Calculated properties

With r²SCAN+rVV10, we obtain for amorphous Al83Hf17 oxynitride with 43% N (remark: a learned potential made the glass) a Cahill-Pohl minimum thermal conductivity at 300 K of 1.3 W/mK, a high-T Cahill-Watson-Pohl minimum thermal conductivity of 1.7 W/mK, a speed of sound (longitudinal) of 7.18 km s⁻¹ and a transverse sound speed cT of 3.95 km s⁻¹.
With r²SCAN+rVV10, we obtain for melt-quenched amorphous (ZrO2)0.53(HfO2)0.47 (remark: a learned potential made the glass) a Cahill-Pohl minimum thermal conductivity at 300 K of 0.96 W/mK, a high-T Cahill-Watson-Pohl minimum thermal conductivity of 1.1 W/mK, a speed of sound (longitudinal) of 5.14 km s⁻¹ and a transverse sound speed cT of 2.64 km s⁻¹.
With r²SCAN+rVV10, we obtain for melt-quenched amorphous Ge7Sb30Se56S7 (remark: a learned potential made the glass; its conductivities tend to be high) a Cahill-Pohl minimum thermal conductivity at 300 K of 0.28 W/mK, a high-T Cahill-Watson-Pohl minimum thermal conductivity of 0.29 W/mK, a speed of sound (longitudinal) of 2.36 km s⁻¹ and a transverse sound speed cT of 1.29 km s⁻¹.
With r²SCAN+rVV10, we obtain for amorphous Ge34Sb31Te35 (remark: a learned potential made the glass; its conductivities tend to be high) a Cahill-Pohl minimum thermal conductivity at 300 K of 0.30 W/mK, a high-T Cahill-Watson-Pohl minimum thermal conductivity of 0.31 W/mK, a speed of sound (longitudinal) of 2.61 km s⁻¹ and a transverse sound speed cT of 1.46 km s⁻¹.
With r²SCAN+rVV10, we obtain for amorphous In18Te70Se12 (remark: a learned potential made the glass; its conductivities tend to be high) a Cahill-Pohl minimum thermal conductivity at 300 K of 0.24 W/mK, a high-T Cahill-Watson-Pohl minimum thermal conductivity of 0.24 W/mK, a speed of sound (longitudinal) of 2.26 km s⁻¹ and a transverse sound speed cT of 1.19 km s⁻¹.
With r²SCAN+rVV10, we obtain for amorphous Ge10Te77Se13 (remark: a learned potential made the glass; its conductivities tend to be high) a Cahill-Pohl minimum thermal conductivity at 300 K of 0.22 W/mK, a high-T Cahill-Watson-Pohl minimum thermal conductivity of 0.23 W/mK, a speed of sound (longitudinal) of 2.12 km s⁻¹ and a transverse sound speed cT of 1.14 km s⁻¹.
Calculations on amorphous In45Zn36Sn19 oxide with r²SCAN+rVV10 (remark: a learned potential made the glass) yield a Cahill-Pohl minimum thermal conductivity at 300 K of 0.92 W/mK, a high-T Cahill-Watson-Pohl minimum thermal conductivity of 1.0 W/mK, a speed of sound (longitudinal) of 5.08 km s⁻¹ and a transverse sound speed cT of 2.53 km s⁻¹.
With r²SCAN+rVV10, we obtain for amorphous Si79K21 oxide (remark: a learned potential made the glass) a Cahill-Pohl minimum thermal conductivity at 300 K of 0.91 W/mK, a high-T Cahill-Watson-Pohl minimum thermal conductivity of 1.0 W/mK, a speed of sound (longitudinal) of 5.23 km s⁻¹ and a transverse sound speed cT of 3.07 km s⁻¹.
Calculations on melt-quenched amorphous Ge27Te23Se50 with r²SCAN+rVV10 (remark: a learned potential made the glass; its conductivities tend to be high) yield a Cahill-Pohl minimum thermal conductivity at 300 K of 0.24 W/mK, a high-T Cahill-Watson-Pohl minimum thermal conductivity of 0.25 W/mK, a speed of sound (longitudinal) of 2.15 km s⁻¹ and a transverse sound speed cT of 1.18 km s⁻¹.